Calculated properties

Task: estimate the r2SCAN meta-GGA result for Ca3Ce2PaN6 (No. 12).
Answer: volume of the conventional unit cell (Z = 2) 379.7 Å³